DFT results

When As1 Ba2 in Fm-3m is calculated with r2SCAN, the density of states within about 0.2 eV of the Fermi level is 0.613 states/eV per atom, the mean Fermi velocity is 4.107 10⁵ m/s, the shear modulus (Hill average) is 12.18 GPa, the Young's modulus (Hill average) is 32.08 GPa, the elastic constant C11 is 59.26 GPa and the elastic constant C12 is 14.32 GPa. When Ba1 Rh4 Sn2 Sr1 in P-6m2 is calculated with r2SCAN, the unscreened plasma energy of free electrons is 3.95 eV, the least unscreened plasma energy over polarisations is 1.54 eV, the lowest plasmon is 10.52 eV, the plasmonic quality −ε1/ε2 at 633 nm is 0.07, the sunlight absorbed by an opaque piece is 45 % and the daylight through a 10 nm film is 36 %. When As2 Au1 Ni1 in P-3m1 is calculated with r2SCAN, the shear modulus is 12.5 GPa, the Young's modulus is 36.3 GPa, the Poisson ratio is 0.45, the density is 9.89 g/cm³, the hydrostatic bulk modulus is 122 GPa and the universal anisotropy index is 28. We ran r2SCAN+D4 on Ge1 Pt1 S1 in Pca21 and found that its calculated band gap is 1.08 eV. We ran PBEsol on Mo7 W5 in P2/m and found that its lowest optical phonon at the zone centre (negative if imaginary) is 118.5 cm⁻¹, its reflectance at 589 nm is 59.30 % and its refractive index at 193 nm is 0.962. We ran r2SCAN+rVV10 on Ba1 Bi1 Br1 Ca1 in R-3m and found that its field gradient Vzz (Ba) is 0.81 ×10²¹ V/m², its field gradient's asymmetry (Ba) is 0.00, its quadrupole coupling size (Ba) is 4.60 MHz, its highest NQR line (Ba) is 2.30 MHz, its field gradient Vzz (Ca) is 0.61 ×10²¹ V/m² and its field gradient's asymmetry (Ca) is 0.00. We ran r2SCAN+rVV10 on Se2 Ta3 in Aem2 and found that its energy above hull is 0.0 meV/atom, its cohesive energy is 6.71 eV/atom, its density is 11.77 g/cm³ and its formation energy with spin-orbit coupling is -0.626 eV/atom. When Cd1 Ce1 O8 Pa2 in I-4m2 is calculated with r2SCAN, the mean Bader basin volume (Ce) is 14.9 Å³, the mean Bader basin volume (Cd) is 13.5 Å³, the mean Bader basin volume (Pa) is 15.0 Å³ and the mean Bader basin volume (O) is 12.3 Å³. When Ga3 Hf1 Ir4 Y2 in P-4m2 is calculated with r2SCAN, the bulk modulus is 146 GPa. When Ge6 Y4 Zn5 in Cmc21 is calculated with r2SCAN, the shear modulus is 57.4 GPa, the Young's modulus is 140 GPa, the Poisson ratio is 0.22, the density is 6.23 g/cm³, the hydrostatic bulk modulus is 82.5 GPa and the universal anisotropy index is 0.12. When C16H16O14U in P-1 is calculated with r2SCAN+rVV10 shifted to the HSE06 gap, the refractive index at long wavelengths is 1.82, the electronic permittivity is 3.30, the refractive index at 589 nm is 1.88, the birefringence at long wavelengths is 0.413, the birefringence at 589 nm is 0.496 and the Abbe number is 16. We ran r2SCAN+rVV10 on Cl2 I2 Ru1 in Cmmm and found that its magnetisation is 0.063 T and its spin polarisation at Fermi level is -74 %. When Cu(C4H4N2)(SCN) in P21 is calculated with r2SCAN + SOC, the undoped carriers of each sign (900 K) is 1.7e+17 per cm³. We ran r2SCAN on Ga2 Mo3 Ti3 in R32 and found that its quadrupole coupling size (Mo) is 7.41 MHz, its highest NQR line (Mo) is 2.20 MHz, its field gradient Vzz (Ga) is 1.00 ×10²¹ V/m², its field gradient's asymmetry (Ga) is 0.00, its quadrupole coupling size (Ga) is 4.13 MHz and its highest NQR line (Ga) is 2.07 MHz. We ran PBEsol on As1 Cu1 Na2 in Cmcm and found that its energy of formation is -0.33 eV/atom. When CrTa2O5N in Cm is calculated with r2SCAN+U, the nearest neighbours (Ta–N) is 1.89 Å, the nearest neighbours (Ta–O) is 1.94 Å and the nearest neighbours (Cr–N) is 2.00 Å. We ran r2SCAN+rVV10 on C10H8Cl4O6Pb in C2/c and found that its hole mass (at 3° from the normal to the bc plane) is 3.4 m_e, its hole mass (at 3° from c) is 6.3 m_e and its hole mass (along b) is 15 m_e. When Na2InGaTe4 in I-4 is calculated with r2SCAN+rVV10, the energy above hull is 24 meV/atom, the cohesive energy is 2.94 eV/atom, the density is 4.39 g/cm³ and the formation energy with spin-orbit coupling is -0.689 eV/atom. When C2 Co1 Sc1 in Amm2 is calculated with SevenNet-l3i5 (machine-learned potential), the lowest optical phonon at the zone centre (negative if imaginary) is 185.8 cm⁻¹. When SrMnZrN3 in P21/m is calculated with r2SCAN, the gap slope with pressure is -62.0 meV/GPa, the calculated gap slope with log volume is 4.06 eV, the calculated least direct gap slope with log volume is 0.64 eV, the log moment slope with log volume is 0.81 and the hydrostatic bulk modulus is 65.4 GPa. When Ba2SrYS4 in P2/m is calculated with r2SCAN+rVV10, the electrons per atom (filled shells, Ba 5p) is 6.0, the band centre from the Fermi level (filled shells, Ba 5p) is -14.37 eV, the electrons per atom (filled shells, Y 4d) is 1.9, the electrons per atom (filled shells, S 3p) is 5.2 and the band centre from the Fermi level (filled shells, S 3p) is -4.18 eV. We ran r2SCAN+rVV10 with HSE06 band edges on a Mo monovacancy (V_Mo) in MoTe2 (molybdenum ditelluride) in P-6m2 (2h (1/3, 2/3, z) site with z = 0.32, growth conditions minimizing the defect formation energy) (remark: further charges may be stable) and found that its formation energy with Fermi level in mid gap is 2.69 eV. We ran r2SCAN shifted to the HSE06 gap on KGaSi in P-6m2 and found that its refractive index at 589 nm (across c) is 3.29 and its refractive index at 589 nm (along c) is 2.46. We ran r2SCAN on the (01-12) surface of Sr3Ga2O6 in R3c and found that its surface energy is 1.00 J/m2.